Simulation summary

When Ti₃Si [Pm3̄n, no. 223] (on the lattice of V3Si) is calculated with DFT-PBEsol, the theoretical band gap is 0.00 eV. When CuAlGeS4 [I-4] is calculated with r²SCAN+rVV10, the bulk modulus B is 56 GPa. When Sr3SmRhO6 [R-3c] is calculated with DFT-r2SCAN (remark: 4f moments left out), the magnetic moment per atom is 0.00 μB per atom. We ran r²SCAN with HSE06 band edges on H in an interstitial position in BaCuSF [P4/nmm, no. 129] (in the growth that favours it most) (remark: further charges may be stable) and found that its defect formation enthalpy with the Fermi energy at midgap is 2.25 eV. When MgMoO₄(110) with a trigonal La₂O₃(0001) overlayer is calculated with r²SCAN+rVV10 with HSE06 band edges, the hole barrier from the film into the substrate is 1.40 eV and the electron barrier from the substrate into the film is 1.56 eV. We ran OFR2 on Be₄ZnCdSe₆ [P1, no. 1] and found that its directional harmonic mean hole mass ⟨1/mh*⟩⁻¹ is 0.378 m0 and its E_mix (ref. Be₂ZnSe₃ and Be₂CdSe₃, both Cc) is 5.218 meV per atom. We ran DFT-HSE06 on Se on As's site next to a vacancy of As in zinc-blende GaAs [F-43m] (remark: the host may rearrange around Se_As–v_As(0); Se_As–v_As can rearrange into a lower defect) and found that its E(2+/0) - E_VBM is 0.48 eV and its E_CBM - E(2+/0) is 0.87 eV. When Ba₂TeCl₂ [P3̄m1, no. 164] is calculated with r²SCAN+rVV10, the formation enthalpy is -2.65 eV/atom. We ran DFT-r2SCAN on RhPd₄Al₅ [P4/mmm, no. 123] and found that its g(EF) is 0.34 per eV per atom. When BaZn₂O₃ [I4/mmm, no. 139] is calculated with G0W0 with spin-orbit coupling, the theoretical band gap is 3.18 eV. When Sc₁₀MnRu [P1̄, no. 2] is calculated with DFT-HSE06, the theoretical band gap is 0.00 eV. We ran DFT-r2SCAN on LaPdGeSi₂ [I4mm, no. 107] and found that its average net Bader charge per La atom is 1.57 e, its average net Bader charge per Pd atom is -1.11 e, its average net Bader charge per Ge atom is -0.53 e and its average net Bader charge per Si atom is 0.04 e. When UIr₂Zn₂₀ [Fd3̄m, no. 227] is calculated with DFT-r2SCAN, the average net Bader charge per U atom is 1.24 e, the average net Bader charge per Ir atom is -1.31 e and the average net Bader charge per Zn atom is 0.07 e. We ran DFT-r2SCAN on LaAgIn₆ [Cmmm, no. 65] and found that its In 5s electron count per atom (filled states) is 1.2, its indium 5s band centre (filled states only, Fermi level at zero) is -5.05 eV, its In 5p electron count per atom (filled states) is 1.8 and its indium 5p band centre (filled states only, Fermi level at zero) is -2.98 eV. We ran DFT-r2SCAN on KAgAu2Se2 [C2/m] and found that its CBM effective mass is 0.34 m0. When Ba2MnGe2O7 [P-421m] is calculated with r²SCAN+U, the Ba RMS displacement per axis at 0 K is 0.039 Å, the Mn RMS displacement per axis at 0 K is 0.046 Å, the Ge RMS displacement per axis at 0 K is 0.038 Å and the O RMS displacement per axis at 0 K is 0.063 Å. We ran r²SCAN+rVV10 with HSE06 band edges on a Si dopant on a vanadium site in alpha-V₂O₅ and found that its zero-phonon line energy E_ZPL for capture of a hole by the defect with charge -1 is 1.94 eV and its classical hole capture barrier (q = -1) is 0.23 eV. We ran HSE06 with spin–orbit coupling on MgHfN₂ [I4₁/amd, no. 141] and found that its conductivity-to-relaxation-time ratio (undoped, a direction, 900 K) is 0.00016 ×10¹⁸ per Ω m s and its undoped electrical conductivity over relaxation time along the c axis at 900 K is 5.3e-05 ×10¹⁸ per Ω m s. When Fe₂Pt₂Pd₅ [C2/m, no. 12] is calculated with DFT-PBEsol, the DOS near EF (about ±0.2 eV) is 0.894 states/eV per atom, the degree of spin polarisation around EF is -18.43 % and the highest spin moment of any atom is 3.199 μB. When KLi₂P [P6/mmm, no. 191] is calculated with DFT-HSE06, the magnetic moment per atom is 0.00 μB per atom. We ran DFT-r2SCAN on Y2ZrAlN [P4/mmm] and found that its reflectivity for light of wavelength 450 nm is 53 %, its reflectivity for light of wavelength 550 nm is 54 %, its reflectivity for light of wavelength 633 nm is 55 % and its reflectivity for light of wavelength 650 nm is 54 %. We ran DFT-r2SCAN on Pu₂TcIn [P4/mmm, no. 123] and found that its Vzz at the Tc nucleus is 9.89 ×10²¹ V/m², its (Vxx − Vyy)/Vzz at the Tc site is 0.00, its absolute value of the nuclear quadrupole coupling constant of technetium is 30.8 MHz, its position of the highest-frequency peak in the technetium NQR spectrum is 5.14 MHz, its Vzz at the In nucleus is -14.6 ×10²¹ V/m² and its (Vxx − Vyy)/Vzz at the In site is 0.00. We ran DFT-PBEsol on Pb₂SnGeAs₄ [I4̄, no. 82] (remark: doubtful: it relaxed to a cell whose proportions differ from the given one's by over 8%) and found that its wavenumber of the lowest-lying optical phonon at the Brillouin zone centre (negative if imaginary) is 24.87 1/cm. We ran DFT-r2SCAN on Fe₂Co [P4/mmm, no. 123] and found that its unscreened free-carrier plasma energy ħω_p is 6.44 eV, its lowest bare plasma energy over all polarisations is 6.32 eV, its lowest plasmon energy is 6.95 eV, its absorptance averaged over the solar spectrum in the opaque limit is 38 %, its visible light transmission (VLT) through a 10 nm film is 23 % and its width of the energy range where the principal components of Re ε differ in sign is 0.00 eV. When SrCa₂N₂ [P3̄m1, no. 164] (at 300 K) is calculated with DFT-r2SCAN, the phonon frequency at which cumulative κ_lat reaches 50% of the total is 83 1/cm and the phonon frequency at which cumulative κ_lat reaches 90% of the total is 318 1/cm. When La₃ScS₆ [R3̄, no. 148] is calculated with DFT-HSE06, the theoretical direct gap Eg^dir is 3.57 eV and the bandgap calculated with spin–orbit coupling (SOC) is 3.48 eV. When the (112) surface plane of Sc₆Ni₂Rh [Immm, no. 71] (no spin) is calculated with DFT-r2SCAN, the γ_surf is 1.50 J m-2. We ran r²SCAN+rVV10 on Ca(100)/TiSi₂(111) (Fddd) and found that its work of separation (WoS) is 1.96 J m-2, its shortest film–substrate distance is 2.83 Å and its work function of the film minus that of the substrate is -1.75 eV. When NaTb(SO4)2·H2O [P3121] is calculated with DFT-HSE06 (remark: 4f levels left out), the theoretical direct gap Eg^dir is 7.87 eV. When CaAu₂Zn₆ [P4/mmm, no. 123] is calculated with DFT-r2SCAN, the reflectivity for light of wavelength 450 nm is 74 %, the reflectivity for light of wavelength 550 nm is 63 %, the reflectivity for light of wavelength 633 nm is 79 % and the reflectivity for light of wavelength 650 nm is 79 %. When TlSe-type In₀.₅Ga₀.₅Te [I4/mcm, no. 140] (at 4 GPa) is calculated with MACE-MPA-0 (machine-learned potential), the wavenumber of the lowest-lying optical phonon at the Brillouin zone centre (negative if imaginary) is 13.77 1/cm. When La₃As₂Sb [P3̄m1, no. 164] is calculated with DFT-r2SCAN, the wavenumber of the lowest-lying optical phonon at the Brillouin zone centre (negative if imaginary) is 74.69 1/cm.